We ran r²SCAN on Sc5CaO3 (space group P-3m1, trigonal) and found that its total magnetic moment is 0.00 μB per formula unit. We ran GGA-PBEsol on SnIr2LiGe2 (space group P63/mmc, hexagonal) and found that its total spin moment per formula unit is 0.00 μB.